formula; symmetry; system; method; result
Zr2NiPAs; P63/mmc; random alloy; r2SCAN; "mean nearest neighbour distances (Zr–P) 2.62 Å; mean nearest neighbour distances (Zr–As) 2.69 Å; mean nearest neighbour distances (Ni–P) 2.17 Å; mean nearest neighbour distances (Ni–As) 2.26 Å"
Ir0.746Al0.254; Fm-3m; randomly mixed alloy; r2SCAN; "mean nearest neighbour distances (Ir–Ir) 2.72 Å; mean nearest neighbour distances (Ir–Al) 2.68 Å; mean nearest neighbour distances (Al–Al) 2.82 Å"
V3Si0.5Ga0.5; Pm-3n; random alloy; r2SCAN; "mean nearest neighbour distances (V–Si) 2.62 Å; mean nearest neighbour distances (V–Ga) 2.67 Å"
Ba5Nb3TaO15; P-3m1; randomly mixed alloy; r2SCAN; "mean nearest neighbour distances (Nb–O) 1.96 Å; mean nearest neighbour distances (Ta–O) 1.96 Å"
InScO3; Ia-3; randomly mixed alloy; r2SCAN; "mean nearest neighbour distances (In–O) 2.18 Å; mean nearest neighbour distances (Sc–O) 2.13 Å"
Sr0.7Ca1.3CuO3; Immm; randomly mixed alloy; r2SCAN; "mean nearest neighbour distances (Sr–O) 2.55 Å; mean nearest neighbour distances (Ca–O) 2.48 Å"
CoCuMnSn; Fm-3m; randomly mixed alloy; r2SCAN; "mean nearest neighbour distances (Co–Mn) 2.62 Å; mean nearest neighbour distances (Co–Sn) 2.63 Å; mean nearest neighbour distances (Cu–Mn) 2.66 Å; mean nearest neighbour distances (Cu–Sn) 2.65 Å"
Co2MnSi0.5Sn0.5; Fm-3m; random alloy; r2SCAN; "mean nearest neighbour distances (Co–Si) 2.44 Å; mean nearest neighbour distances (Co–Sn) 2.56 Å"
Fe0.75Zr0.25Pt3; Pm-3m; randomly mixed alloy; r2SCAN; "mean nearest neighbour distances (Fe–Pt) 2.76 Å; mean nearest neighbour distances (Zr–Pt) 2.80 Å"
In1.5Ga0.5O3; R-3c; randomly mixed alloy; r2SCAN; "mean nearest neighbour distances (In–O) 2.18 Å; mean nearest neighbour distances (Ga–O) 2.06 Å"
Cu2ZnSi0.125Sn0.875S4; Pmn2_1; randomly mixed alloy; r2SCAN; "mean nearest neighbour distances (Si–S) 2.17 Å; mean nearest neighbour distances (Sn–S) 2.43 Å"
SrW0.65Mo0.35O4; I4_1/a; randomly mixed alloy; r2SCAN; "mean nearest neighbour distances (W–O) 1.79 Å; mean nearest neighbour distances (Mo–O) 1.77 Å"
YMo0.25Mn0.75B4; Pbam; randomly mixed alloy; r2SCAN; "mean nearest neighbour distances (Mo–Mn) 2.50 Å; mean nearest neighbour distances (Mo–B) 2.33 Å; mean nearest neighbour distances (Mn–Mn) 2.55 Å; mean nearest neighbour distances (Mn–B) 2.30 Å"
Ca2Ge0.125Si0.875O4; Pnma; random alloy; r2SCAN; "mean nearest neighbour distances (Ge–O) 1.76 Å; mean nearest neighbour distances (Si–O) 1.64 Å"
Bi1.889In0.111Se3; R-3m; random alloy; r2SCAN+rVV10; "mean nearest neighbour distances (Bi–Se) 2.96 Å; mean nearest neighbour distances (In–Se) 2.81 Å"
Fe0.25Ni0.75Si; P213; random alloy; r2SCAN; "mean nearest neighbour distances (Fe–Fe) 2.77 Å; mean nearest neighbour distances (Fe–Ni) 2.75 Å; mean nearest neighbour distances (Fe–Si) 2.35 Å; mean nearest neighbour distances (Ni–Ni) 2.72 Å; mean nearest neighbour distances (Ni–Si) 2.39 Å"